Computed values

r²SCAN gives Hf$_{4}$BN$_{3}$ (Pm$\bar{3}$m, no. 221) a rigidity modulus of 178 GPa and an elastic modulus of 433 GPa.
r²SCAN predicts that ScGaAlInN$_{4}$ (Pm, no. 6) has a one-third of the trace of the high-frequency dielectric tensor of 5.736 and a directionally averaged long-wavelength refractive index of 2.395.